Calculated properties

HSE06+D3 predicts that arsenous iodide (space group R-3) has a unit cell volume (hexagonal axes, Z = 6) of 855.8 Å³.
r2SCAN+D3(BJ) gives magnesium dibromide (space group Fm-3m) a unit cell volume of 309.0 Å³, a number of atoms in the cell of 12 and a volume per atom of 25.75 Å³.
r2SCAN+rVV10 gives Ca3SnH2 (space group Cmcm) a unit cell volume of 519.8 Å³ and a number of formula units Z of 4.
r2SCAN+rVV10 gives CaIn2I8 (space group C2/m) a unit cell volume of 951.1 Å³ and a number of formula units Z of 2.
PBE+D3(BJ) predicts that 3C-metallic silver has a unit cell volume of 67.45 Å³, a number of atoms in the cell of 4 and a volume per atom of 16.86 Å³.
PBE+D3(BJ) predicts that Ta2PdS6 (space group C2/m) has a unit cell volume (Z = 2) of 335.9 Å³.
r2SCAN+rVV10 predicts that Mg8Zn3GeTe12 (space group P1) has a unit cell volume of 775.9 Å³, a number of formula units Z of 1 and a volume per atom of 32.33 Å³.
DFT (LDA) gives Ti2NbMoSi4 (space group Pmmm) a unit cell volume of 114.0 Å³ and a number of formula units Z of 1.
DFT-r2SCAN predicts that TaCo (space group Pm-3m) (remark: not the ground state) has a unit cell volume (Z = 1) of 28.96 Å³.
r2SCAN+rVV10 predicts that CsAg5TeS2 (space group P4/mmm) has a unit cell volume (Z = 1) of 205.5 Å³.
vdW-DF2 gives ZnAs (space group Pbca) a unit cell volume (Z = 8) of 377.9 Å³.
DFT-PBEsol gives GdAgGe (space group P63/mmc) a unit cell volume (Z = 2) of 125.8 Å³.